First-principles data

formula  symmetry  case  theory  result
wurtzite GaN  P63mc  O on N's site next to Sn on Ga's site  DFT-r2SCAN  binding energy (positive if bound) for (O_N–Sn_Ga)^{2+} from O_N^{1+} + Sn_Ga^{1+} -0.70 eV
orthorhombic Ga2Se3  Imm2  -  r2SCAN+rVV10  averaged Ga self-IFC 157 N/m; averaged Se self-IFC 134 N/m